Calculated properties

Within r²SCANh, trigonal Mg3MnTe4 (No. 164) is found to have a net magnetic moment of 0.00 μB per formula unit. orthorhombic LaGeBi (No. 63) was studied in r2SCAN, where its total magnetic moment per formula unit equals 0.00 μB. Within r²SCAN+rVV10, rhombohedral ReAg2Cl6 (No. 148) (remark: other calculations of this phase find no net moment) is found to have a net moment per formula unit of 3.00 μB. Within r²SCAN+U, tetragonal Sr2CrHfO6 (No. 87) is found to have a magnetic moment of 0.00 μB per formula unit. orthorhombic Ba2Ni3Sb4 (No. 72) was studied in r²SCAN+rVV10, where its net magnetic moment equals 0.00 μB per formula unit. Within r2SCAN, cubic TaTc2Al (No. 225) is found to have a magnetic moment of 0.00 μB per formula unit. Within r²SCAN+U, triclinic Li2CuW2O8 (No. 2) is found to have a magnetic moment per formula unit of 0.00 μB. tetragonal CoNiCu (No. 107) was studied in PBEsol (remark: another spin order may be lower), where its magnetic moment per formula unit equals 2.20 μB.